Nb2SnBa3O9 (P-3m1, trigonal) was studied in r²SCAN (remark: has imaginary modes), where its largest imaginary phonon frequency equals -154 cm^-1, its maximum phonon frequency equals 777 cm^-1 and its frequency of the highest longitudinal optical (LO) mode at the Γ point equals 766 cm^-1.
MnBi4Se7 (C2/m, monoclinic) was studied in r2SCAN+rVV10 (remark: has imaginary modes), where its largest imaginary phonon frequency equals -19 cm^-1, its maximum phonon frequency equals 229 cm^-1 and its frequency of the highest longitudinal optical (LO) mode at the Γ point equals 229 cm^-1.
AuYSi (P6_3/mmc, hexagonal) was studied in r²SCAN (remark: has imaginary modes), where its largest imaginary phonon frequency equals -19 cm^-1 and its maximum phonon frequency equals 366 cm^-1.
LaInSe2 (Amm2) was studied in r2SCAN+rVV10 (remark: has imaginary modes), where its largest imaginary phonon frequency equals -20 cm^-1, its maximum phonon frequency equals 217 cm^-1 and its frequency of the highest longitudinal optical (LO) mode at the Γ point equals 214 cm^-1.
Within r²SCAN, BiDyBa2O6 (Fm-3m, cubic) (remark: has imaginary modes) is found to have a largest imaginary phonon frequency of -103 cm^-1 and a maximum phonon frequency of 723 cm^-1.
Within r²SCAN, Gd3Si2O6Cl5 (C2/m, monoclinic) (remark: has imaginary modes) is found to have a largest imaginary phonon frequency of -99 cm^-1, a maximum phonon frequency of 1138 cm^-1 and a frequency of the highest longitudinal optical (LO) mode at the Γ point of 1137 cm^-1.
Within r²SCAN, Ti2HfO6 (C2/m, monoclinic) (remark: has imaginary modes) is found to have a largest imaginary phonon frequency of -145 cm^-1, a maximum phonon frequency of 888 cm^-1 and a frequency of the highest longitudinal optical (LO) mode at the Γ point of 875 cm^-1.
1212-type Cu2PrBa2TlO7 was studied in r²SCAN (remark: has imaginary modes), where its largest imaginary phonon frequency equals -152 cm^-1, its maximum phonon frequency equals 581 cm^-1 and its frequency of the highest longitudinal optical (LO) mode at the Γ point equals 574 cm^-1.